compound; symmetry; functional; largest thin-film piezoelectric coefficient e31,f [C m⁻²]; largest energy harvesting figure of merit e31,f²/ε [GPa]
CsF₃H₂; P2₁2₁2₁; r2SCAN meta-GGA; 0.02; 0.01